r2SCAN+rVV10 gives BiCdSe2Br in Pnma, no. 62 a ΔE_hull of 0.0 meV per atom, an atomisation energy per atom of 2.84 eV/atom, a ρ_calc of 6.86 g/cm^3 and a formation energy E_f calculated with spin–orbit coupling (SOC) of -0.636 eV/atom.
DFT (r2SCAN) predicts that TmAcWO6 in P312 (remark: 4f levels left out) has a ΔE_hull of 65 meV per atom and a ρ_calc of 8.20 g/cm^3.
r2SCAN+rVV10 gives the strontium cerium neptunium sulfide Sr2CeNpS6 in P2_1/c, no. 14 a ΔE_hull of 45 meV per atom, an atomisation energy per atom of 5.30 eV/atom, a ρ_calc of 4.71 g/cm^3 and a formation energy E_f calculated with spin–orbit coupling (SOC) of -2.140 eV/atom.
r2SCAN+rVV10 gives the cesium rubidium potassium hydride Cs3Rb2KH6 in C2/m, no. 12 a ΔE_hull of 13 meV per atom, an atomisation energy per atom of 1.86 eV/atom and a ρ_calc of 3.06 g/cm^3.
r2SCAN+rVV10 gives Tl4TeIF in P2_1/m, no. 11 a ΔE_hull of 32 meV per atom, an atomisation energy per atom of 2.91 eV/atom, a ρ_calc of 8.06 g/cm^3 and a formation energy E_f calculated with spin–orbit coupling (SOC) of -0.794 eV/atom.
DFT (r2SCAN) gives stranskiite (CuZn2(AsO4)2) a ΔE_hull of 0.0 meV per atom, an atomisation energy per atom of 4.11 eV/atom and a ρ_calc of 5.03 g/cm^3. Experiment gives it a density of 5.23 g/cm³ (stranskiite, single crystal, measured specific gravity).
r2SCAN+rVV10 gives C4H6B12Cs2I12N2 in C2/m, no. 12 a ΔE_hull of 164 meV per atom, an atomisation energy per atom of 4.27 eV/atom, a ρ_calc of 3.76 g/cm^3 and a formation energy E_f calculated with spin–orbit coupling (SOC) of -0.341 eV/atom.
r2SCAN+U predicts that the lithium magnesium manganese oxide Li2Mg3MnO6 in C2/m, no. 12 has a ΔE_hull of 45 meV per atom and a ρ_calc of 3.77 g/cm^3.
DFT (r2SCAN) predicts that the zinc nickel chromium sulfide ZnNiCr4S8 in F-43m, no. 216 has a ΔE_hull of 3 meV per atom, an atomisation energy per atom of 4.11 eV/atom and a ρ_calc of 3.99 g/cm^3.
r2SCAN+U+rVV10 predicts that the potassium sodium iron chloride K3NaFeCl6 in C2/m, no. 12 has a ΔE_hull of 70 meV per atom and a ρ_calc of 2.20 g/cm^3. As measured, K3NaFeCl6 (rinneite, R-3c) has a density of 2.3 g/cm³.
DFT (r2SCAN) gives PbCu3TeO7 in Pnma a ΔE_hull of 16 meV per atom, an atomisation energy per atom of 4.02 eV/atom, a ρ_calc of 7.19 g/cm^3 and a formation energy E_f calculated with spin–orbit coupling (SOC) of -0.934 eV/atom.
DFT (r2SCAN) gives lithium aluminum disulfide in Pna2_1, no. 33 a ΔE_hull of 0.0 meV per atom, an atomisation energy per atom of 4.24 eV/atom and a ρ_calc of 2.05 g/cm^3.
r2SCAN+rVV10 predicts that CH2HgN5 in P2_1/c, no. 14 has a ΔE_hull of 256 meV per atom, an atomisation energy per atom of 4.01 eV/atom, a ρ_calc of 4.47 g/cm^3 and a formation energy E_f calculated with spin–orbit coupling (SOC) of 0.112 eV/atom.
DFT (r2SCAN) gives YSeS in Immm, no. 71 a ΔE_hull of 16 meV per atom, an atomisation energy per atom of 5.13 eV/atom and a ρ_calc of 4.61 g/cm^3.
r2SCAN+rVV10 gives Tl2Hg3S4 in C2/c a ΔE_hull of 0.0 meV per atom, an atomisation energy per atom of 2.45 eV/atom, a ρ_calc of 8.26 g/cm^3 and a formation energy E_f calculated with spin–orbit coupling (SOC) of -0.288 eV/atom.
r2SCAN+rVV10 gives the rubidium samarium terbium telluride Rb3Sm2TbTe6 in C2/m, no. 12 (remark: 4f levels left out) a ΔE_hull of 0.0 meV per atom, a ρ_calc of 5.46 g/cm^3 and a formation energy E_f calculated with spin–orbit coupling (SOC) of -1.650 eV/atom.